Calculated properties

Calculations on Sm3GaO6 (Cmc21) with r²SCAN shifted to the HSE06 gap (remark: 4f levels left out) yield an optical absorption edge at 1 μm⁻¹ (direct transitions only) of 5.56 eV, a calculated absorption edge offset above Eg of 0.24 eV, an optical absorption edge at 10 μm⁻¹ (direct transitions only) of 6.12 eV, a 589 nm absorption coefficient due to k-conserving transitions of 0.00 per μm and an ideal solar conversion efficiency of a 0.5 micron thick PV cell without phonon-assisted absorption of 0.0 %. Calculations on C11H9NO4 (P-1) with r²SCAN+rVV10 shifted to the HSE06 gap yield an optical absorption edge at 1 μm⁻¹ (direct transitions only) of 3.09 eV, a calculated absorption edge offset above Eg of 0.09 eV, an optical absorption edge at 10 μm⁻¹ (direct transitions only) of 3.29 eV, a 589 nm absorption coefficient due to k-conserving transitions of 0.00 per μm and an ideal solar conversion efficiency of a 0.5 micron thick PV cell without phonon-assisted absorption of 3.7 %. With r²SCAN+rVV10 shifted to the HSE06 gap, we obtain for BaYAlS4 (P2_1/m, No. 11) an optical absorption edge at 1 μm⁻¹ (direct transitions only) of 3.82 eV, a calculated absorption edge offset above Eg of 1.09 eV, an optical absorption edge at 10 μm⁻¹ (direct transitions only) of 4.29 eV, a 589 nm absorption coefficient due to k-conserving transitions of 0.00 per μm and an ideal solar conversion efficiency of a 0.5 micron thick PV cell without phonon-assisted absorption of 0.7 %. Calculations on AgAlSiS4 (I-4, No. 82) with r²SCAN shifted to the HSE06 gap yield an optical absorption edge at 1 μm⁻¹ (direct transitions only) of 4.29 eV, a calculated absorption edge offset above Eg of 0.26 eV, an optical absorption edge at 10 μm⁻¹ (direct transitions only) of 4.79 eV, a 589 nm absorption coefficient due to k-conserving transitions of 0.00 per μm and an ideal solar conversion efficiency of a 0.5 micron thick PV cell without phonon-assisted absorption of 0.0 %. With r²SCAN shifted to the HSE06 gap, we obtain for KNaSn2F6 (R3) an optical absorption edge at 1 μm⁻¹ (direct transitions only) of 5.16 eV, a calculated absorption edge offset above Eg of 0.08 eV, an optical absorption edge at 10 μm⁻¹ (direct transitions only) of 5.54 eV, a 589 nm absorption coefficient due to k-conserving transitions of 0.00 per μm and an ideal solar conversion efficiency of a 0.5 micron thick PV cell without phonon-assisted absorption of 0.0 %. With r²SCAN+rVV10 shifted to the HSE06 gap, we obtain for Ho2Te5O13 (P-1) (remark: 4f levels left out) an optical absorption edge at 1 μm⁻¹ (direct transitions only) of 4.28 eV, a calculated absorption edge offset above Eg of 0.11 eV, an optical absorption edge at 10 μm⁻¹ (direct transitions only) of 4.47 eV, a 589 nm absorption coefficient due to k-conserving transitions of 0.00 per μm and an ideal solar conversion efficiency of a 0.5 micron thick PV cell without phonon-assisted absorption of 0.0 %. With r²SCAN shifted to the HSE06 gap, we obtain for CaPr2B10O19 (C2, No. 5) (remark: 4f levels left out) an optical absorption edge at 1 μm⁻¹ (direct transitions only) of 7.54 eV, a calculated absorption edge offset above Eg of 0.01 eV, an optical absorption edge at 10 μm⁻¹ (direct transitions only) of 7.61 eV, a 589 nm absorption coefficient due to k-conserving transitions of 0.00 per μm and an ideal solar conversion efficiency of a 0.5 micron thick PV cell without phonon-assisted absorption of 0.0 %. With r²SCAN+rVV10 shifted to the HSE06 gap, we obtain for C16H15NO3 (P-1, No. 2) an optical absorption edge at 1 μm⁻¹ (direct transitions only) of 3.29 eV, a calculated absorption edge offset above Eg of 0.00 eV, an optical absorption edge at 10 μm⁻¹ (direct transitions only) of 3.31 eV, a 589 nm absorption coefficient due to k-conserving transitions of 0.00 per μm and an ideal solar conversion efficiency of a 0.5 micron thick PV cell without phonon-assisted absorption of 1.2 %. With r²SCAN shifted to the HSE06 gap, we obtain for CaAgInF6 (P42nm) an optical absorption edge at 1 μm⁻¹ (direct transitions only) of 4.72 eV, a calculated absorption edge offset above Eg of 0.71 eV, an optical absorption edge at 10 μm⁻¹ (direct transitions only) of 7.83 eV, a 589 nm absorption coefficient due to k-conserving transitions of 0.00 per μm and an ideal solar conversion efficiency of a 0.5 micron thick PV cell without phonon-assisted absorption of 0.0 %. Calculations on Na2PbHf3O8 (R3m, No. 160) with r²SCAN shifted to the HSE06 gap yield an optical absorption edge at 1 μm⁻¹ (direct transitions only) of 5.04 eV, a calculated absorption edge offset above Eg of 0.45 eV, an optical absorption edge at 10 μm⁻¹ (direct transitions only) of 5.24 eV, a 589 nm absorption coefficient due to k-conserving transitions of 0.00 per μm and an ideal solar conversion efficiency of a 0.5 micron thick PV cell without phonon-assisted absorption of 0.0 %. Calculations on Pb2IF3 (Cmcm, No. 63) with r²SCAN shifted to the HSE06 gap yield an optical absorption edge at 1 μm⁻¹ (direct transitions only) of 4.00 eV, a calculated absorption edge offset above Eg of 0.08 eV, an optical absorption edge at 10 μm⁻¹ (direct transitions only) of 4.40 eV, a 589 nm absorption coefficient due to k-conserving transitions of 0.00 per μm and an ideal solar conversion efficiency of a 0.5 micron thick PV cell without phonon-assisted absorption of 0.0 %. With r²SCAN shifted to the HSE06 gap, we obtain for Y3RhO6 (R-3, No. 148) an optical absorption edge at 1 μm⁻¹ (direct transitions only) of 3.99 eV, a calculated absorption edge offset above Eg of 0.12 eV, an optical absorption edge at 10 μm⁻¹ (direct transitions only) of 4.13 eV, a 589 nm absorption coefficient due to k-conserving transitions of 0.00 per μm and an ideal solar conversion efficiency of a 0.5 micron thick PV cell without phonon-assisted absorption of 0.0 %. With r²SCAN+rVV10 shifted to the HSE06 gap, we obtain for K3NbS4 (Pnma, No. 62) an optical absorption edge at 1 μm⁻¹ (direct transitions only) of 3.52 eV, a calculated absorption edge offset above Eg of 0.21 eV, an optical absorption edge at 10 μm⁻¹ (direct transitions only) of 3.62 eV, a 589 nm absorption coefficient due to k-conserving transitions of 0.00 per μm and an ideal solar conversion efficiency of a 0.5 micron thick PV cell without phonon-assisted absorption of 1.2 %. Calculations on C12H16O2 (P-1, No. 2) with r²SCAN+rVV10 shifted to the HSE06 gap yield an optical absorption edge at 1 μm⁻¹ (direct transitions only) of 5.54 eV, a calculated absorption edge offset above Eg of 0.68 eV, an optical absorption edge at 10 μm⁻¹ (direct transitions only) of 6.81 eV, a 589 nm absorption coefficient due to k-conserving transitions of 0.00 per μm and an ideal solar conversion efficiency of a 0.5 micron thick PV cell without phonon-assisted absorption of 0.0 %. Calculations on C15H15NO6S (P-1, No. 2) with r²SCAN+rVV10 shifted to the HSE06 gap yield an optical absorption edge at 1 μm⁻¹ (direct transitions only) of 3.46 eV, a calculated absorption edge offset above Eg of 0.05 eV, an optical absorption edge at 10 μm⁻¹ (direct transitions only) of 3.52 eV, a 589 nm absorption coefficient due to k-conserving transitions of 0.00 per μm and an ideal solar conversion efficiency of a 0.5 micron thick PV cell without phonon-assisted absorption of 1.4 %. Calculations on Rb3CaCd2F9 (P-3m1, No. 164) with r²SCAN shifted to the HSE06 gap yield an optical absorption edge at 1 μm⁻¹ (direct transitions only) of 7.01 eV, a calculated absorption edge offset above Eg of 0.66 eV, an optical absorption edge at 10 μm⁻¹ (direct transitions only) of 7.74 eV, a 589 nm absorption coefficient due to k-conserving transitions of 0.00 per μm and an ideal solar conversion efficiency of a 0.5 micron thick PV cell without phonon-assisted absorption of 0.0 %. With r²SCAN+rVV10 shifted to the HSE06 gap, we obtain for Tl2(OH)Cl (P2_1/m, No. 11) an optical absorption edge at 1 μm⁻¹ (direct transitions only) of 2.95 eV, a calculated absorption edge offset above Eg of 0.23 eV, an optical absorption edge at 10 μm⁻¹ (direct transitions only) of 3.36 eV, a 589 nm absorption coefficient due to k-conserving transitions of 0.00 per μm and an ideal solar conversion efficiency of a 0.5 micron thick PV cell without phonon-assisted absorption of 4.7 %. With r²SCAN+U+rVV10 shifted to the HSE06 gap, we obtain for FeIBr (P-1, No. 2) an optical absorption edge at 1 μm⁻¹ (direct transitions only) of 3.16 eV, a calculated absorption edge offset above Eg of 0.06 eV, an optical absorption edge at 10 μm⁻¹ (direct transitions only) of 3.89 eV, a 589 nm absorption coefficient due to k-conserving transitions of 0.00 per μm and an ideal solar conversion efficiency of a 0.5 micron thick PV cell without phonon-assisted absorption of 2.7 %. With r²SCAN+rVV10 shifted to the HSE06 gap, we obtain for K2AgCaCl5 (Cmc2_1, No. 36) an optical absorption edge at 1 μm⁻¹ (direct transitions only) of 4.75 eV, a calculated absorption edge offset above Eg of 0.13 eV, an optical absorption edge at 10 μm⁻¹ (direct transitions only) of 6.64 eV, a 589 nm absorption coefficient due to k-conserving transitions of 0.00 per μm and an ideal solar conversion efficiency of a 0.5 micron thick PV cell without phonon-assisted absorption of 0.0 %. Calculations on hexagonal Gd2O3 (P-3m1, No. 164) with r²SCAN shifted to the HSE06 gap yield an optical absorption edge at 1 μm⁻¹ (direct transitions only) of 5.91 eV, a calculated absorption edge offset above Eg of 0.33 eV, an optical absorption edge at 10 μm⁻¹ (direct transitions only) of 6.09 eV, a 589 nm absorption coefficient due to k-conserving transitions of 0.00 per μm and an ideal solar conversion efficiency of a 0.5 micron thick PV cell without phonon-assisted absorption of 0.0 %. Calculations on Cs5ReO6 (C2/m) with r²SCAN shifted to the HSE06 gap yield an optical absorption edge at 1 μm⁻¹ (direct transitions only) of 3.92 eV, a calculated absorption edge offset above Eg of 0.31 eV, an optical absorption edge at 10 μm⁻¹ (direct transitions only) of 4.10 eV, a 589 nm absorption coefficient due to k-conserving transitions of 0.00 per μm and an ideal solar conversion efficiency of a 0.5 micron thick PV cell without phonon-assisted absorption of 0.1 %. With r²SCAN+rVV10 shifted to the HSE06 gap, we obtain for C4H7NO2S (P212121) an optical absorption edge at 1 μm⁻¹ (direct transitions only) of 5.93 eV, a calculated absorption edge offset above Eg of 0.08 eV, an optical absorption edge at 10 μm⁻¹ (direct transitions only) of 6.64 eV, a 589 nm absorption coefficient due to k-conserving transitions of 0.00 per μm and an ideal solar conversion efficiency of a 0.5 micron thick PV cell without phonon-assisted absorption of 0.0 %. Calculations on K3Na3VCl8 (R-3m, No. 166) with r²SCAN+U+rVV10 shifted to the HSE06 gap yield an optical absorption edge at 1 μm⁻¹ (direct transitions only) of 6.52 eV, a calculated absorption edge offset above Eg of 2.36 eV, an optical absorption edge at 10 μm⁻¹ (direct transitions only) of 6.92 eV, a 589 nm absorption coefficient due to k-conserving transitions of 0.00 per μm and an ideal solar conversion efficiency of a 0.5 micron thick PV cell without phonon-assisted absorption of 0.0 %. With r²SCAN shifted to the HSE06 gap, we obtain for SrGa2SnO6 (R-3, No. 148) an optical absorption edge at 1 μm⁻¹ (direct transitions only) of 5.13 eV, a calculated absorption edge offset above Eg of 0.26 eV, an optical absorption edge at 10 μm⁻¹ (direct transitions only) of 5.68 eV, a 589 nm absorption coefficient due to k-conserving transitions of 0.00 per μm and an ideal solar conversion efficiency of a 0.5 micron thick PV cell without phonon-assisted absorption of 0.0 %.